[SCAN] defect stannite HgIn2Te4: cell volume (Z = 2) = 492.0 Å³
[r2SCAN+U] FeTcO3 (Cc): cell volume = 217.0 Å³, number of formula units Z = 4
[PBEsol] Ag6Cu (Fmmm): cell volume (Z = 4) = 444.6 Å³
[r2SCAN+rVV10] Tl3US4 (Cmmm): cell volume = 445.1 Å³, number of atoms in the cell = 16, volume per atom = 27.82 Å³
[PBEsol] rock-salt CdS (Fm-3m): cell volume (8 atoms) = 158.3 Å³
[PET-MAD-S 1.6+D3(BJ) (machine-learned potential)] Bi2Si3O9 (P63/m): cell volume (Z = 2) = 379.5 Å³
[PET-OMAD-S (machine-learned potential)] Ti5Ir (Cmmm): cell volume (Z = 2) = 185.3 Å³
[HSE06] K2AcScSe4 (P2/m): cell volume = 244.8 Å³, number of formula units Z = 1, volume per atom = 30.60 Å³
[HISS+SOC] ScHf2N3 (P-3m1): cell volume = 68.18 Å³, number of formula units Z = 1
[PBE] Co4GeP8 (I41/a): cell volume = 758.7 Å³, number of formula units Z = 4
[r2SCAN] Ni3PtSi4 (P21/m): cell volume = 203.5 Å³, number of atoms in the cell = 16
[PET-OMAD-S (machine-learned potential)] Ti4GaC2As (P-6m2): cell volume (Z = 1) = 105.1 Å³, volume per atom = 13.13 Å³
[HSE06] TiV2SiC4 (P3m1): cell volume (8 atoms) = 90.80 Å³
[r2SCAN] Rh6IrCu (P4/mmm): cell volume (Z = 1) = 108.6 Å³
[r2SCAN] WRh4Al3 (I4/mmm): cell volume (Z = 2) = 223.4 Å³, volume per atom = 13.97 Å³
[PBE] CaAu (P21/m): cell volume = 309.0 Å³, number of formula units Z = 6
[r2SCAN+rVV10] YCuZnAs2 (P3m1): cell volume = 96.20 Å³, number of formula units Z = 1
[PBE] TiVRe (Imma): cell volume (12 atoms) = 187.5 Å³, volume per atom = 15.62 Å³
[PBE] CaAu2 (Fd-3m): cell volume (Z = 8) = 523.9 Å³
[LAK] CuN3 (I41/a): cell volume = 437.8 Å³, number of atoms in the cell = 32, volume per atom = 13.68 Å³
[PBE] Pd2TeSe3 (P21): cell volume = 310.4 Å³, number of formula units Z = 2
[r2SCAN] HfTi2GeO8 (Imm2): cell volume = 256.4 Å³, number of formula units Z = 2
[MACE-MPA-0 (machine-learned potential)] Ru2Al2Ge (P-3m1): cell volume = 79.15 Å³, number of atoms in the cell = 5, volume per atom = 15.83 Å³
[PBEsol] MgPd3Te6 (P-31m): cell volume = 238.7 Å³, number of formula units Z = 1
[PET-OMAD-S (machine-learned potential)] Rb2NaKH4 (Cmmm): cell volume = 357.5 Å³, number of formula units Z = 2
[LDA] Ge3Si (Cm): cell volume (24 atoms) = 508.8 Å³
[PBEsol] ordered Ga2.5Al0.5NSb2 (C2): cell volume (24 atoms) = 503.0 Å³
[PBEsol] W2GeSi (P-6m2): cell volume = 60.52 Å³, number of atoms in the cell = 4
[LDA] SnCdO2 (Cm): cell volume (Z = 4) = 244.8 Å³
[PBEsol] Hf3ZrN2 (C2/m): cell volume = 369.6 Å³, number of formula units Z = 4
[r2SCAN] HfAs (Fm-3m): cell volume = 157.4 Å³, number of atoms in the cell = 8
[r2SCAN+SOC] LuCuSb2 (P4/nmm): cell volume (Z = 2) = 175.5 Å³